Simulation summary

- ordered Mg$_{0.5}$Zn$_{0.5}$O [Pmc2$_{1}$]: r2SCAN band gap at 300 K in r2SCAN 2.17 eV [measured: Mg0.5Zn0.5O (alloy): band gap 4.5 eV (film)]